Computed values

Compound; Symmetry; Functional; Result
Cr2Na3PuS6; C2/m; r²SCAN; "magnetic moment at the Cr site 2.89 μB; magnetic moment at the Pu site 4.66 μB"
Cl5CsCuMn; C2/c; r2SCAN+U+rVV10; "magnetic moment at the Cu site -0.54 μB; magnetic moment at the Mn site 4.38 μB"
Ru2TaGe; I4/mmm; r²SCAN; magnetic moment at the Ru site 0.45 μB
Al5Sc2Zr; I4/mmm; r²SCAN; magnetic moment at the Sc site 0.22 μB